Q: What does r2SCAN give for SnPd5 (C2)?
A: The density is 11.52 g/cm3, the mean nearest-neighbour distance is 2.790 Å, the a-axis length is 8.379 Å, the b is 4.838 Å, the unit-cell edge length c is 5.403 Å and the lattice parameter β (conventional cell) is 121.1 °.

Q: What does r²SCAN+rVV10 give for Pa(HPO3)2 (P-3m1)?
A: The number of electrons in occupied 6d states per Pa atom is 1.4, the DOS-weighted average of E − E_VBM over occupied Pa 6d states is -7.05 eV, the number of electrons in occupied 5f states per Pa atom is 1.7, the DOS-weighted average of E − E_VBM over occupied Pa 5f states is -2.30 eV, the number of electrons in occupied 1s states per H atom is 1.0 and the DOS-weighted average of E − E_VBM over occupied H 1s states is -7.20 eV.

Q: What does r²SCAN+rVV10 give for VOBr (Pmmn)?
A: The theoretical electronic band gap is 0.81 eV.

Task: estimate the r²SCAN+D3(BJ) result for In2Mg2Se5 (P-3m1).
Answer: atomic volume 25.4 Å³ per atom

Task: estimate the r²SCAN+U result for MnCr2TiO6 (R3).
Answer: energy above the convex hull 48 meV atom⁻¹ and density 4.91 g/cm3

Q: What does r2SCAN give for IrHo (Pm-3m) (remark: 4f levels left out)?
A: The theoretical electronic band gap is 0.00 eV.

Q: What does r²SCAN+rVV10 give for a configurationally random alloy of W0.381Sn0.619S2 (P-3m1)?
A: The alloy mixing energy E_mix is 29.3 meV atom⁻¹, the interaction parameter Ω is 0.373 eV per shared site, the net spin magnetization is 0.03 Bohr magnetons per atom, the density is 5.25 g/cm3 and the excess volume over the linear Vegard interpolation between end members is 3.6 %.

Task: estimate the r2SCAN result for Mn2V9 (C2/m).
Answer: bulk modulus K 214 GPa

Q: What does r²SCAN+rVV10 give for Eu2PbS3 (P-3m1)?
A: The CIE L* is 53, the colour parameter a* is 4, the CIE 1976 b* coordinate is 1 and the chroma (C*_ab) is 4.

Q: What does r2SCAN give for PdSrTeO6 (P312)?
A: The largest squared electromechanical coupling factor for thickness-shear vibration is 1.7 %, the largest effective transverse piezoelectric coefficient of a clamped film is 0.45 C/m² and the largest energy harvesting figure of merit e_31,f²/ε is 2.1 GPa.

Task: estimate the r2SCAN result for a Ru2CaO6(0001) slab (P-31m) (outermost layer a half-occupied layer of Ca, subsurface 3 O).
Answer: shift of the outer Ca atoms toward the vacuum, relative to the slab midplane -1.34 Å

Task: estimate the r²SCAN and r²SCAN+rVV10 result for AgP3Se6 (C2) (remark: signs depend on the cell's orientation).
Answer: bare electronic contribution to r22 -3.36 pm/V, bare electronic contribution to r41 -1.02 pm/V, bare electronic contribution to r61 -1.05 pm/V, bare electronic contribution to r52 -0.95 pm/V, bare electronic contribution to r43 0.70 pm/V and bare electronic contribution to r32 1.25 pm/V